crystal	space group	method	remark	result
CaP	P-62m	DFT-r2SCAN	signs depend on the cell's orientation	electronic contribution to the electro-optic coefficient r11 0.36 pm/V
KCaP3O9	P-6c2	DFT-r2SCAN	signs depend on the cell's orientation	electronic contribution to the electro-optic coefficient r22 -0.03 pm/V
Ti$_2$Pt$_2$InSb	I$\bar{4}$2d, tetragonal	DFT-r2SCAN	signs depend on the cell's orientation	electronic contribution to the electro-optic coefficient r41 0.47 pm/V; electronic contribution to the electro-optic coefficient r63 0.47 pm/V
CsGeB3O7	Pna21	DFT-r2SCAN	signs depend on the cell's orientation	electronic contribution to the electro-optic coefficient r33 -0.76 pm/V; electronic contribution to the electro-optic coefficient r23 0.52 pm/V; electronic contribution to the electro-optic coefficient r51 0.22 pm/V; electronic contribution to the electro-optic coefficient r42 0.50 pm/V; electronic contribution to the electro-optic coefficient r13 0.24 pm/V
W$_3$Se$_4$S$_2$	P$\bar{6}$m2, hexagonal	r2SCAN and r2SCAN+rVV10	signs depend on the cell's orientation	electronic contribution to the electro-optic coefficient r22 0.12 pm/V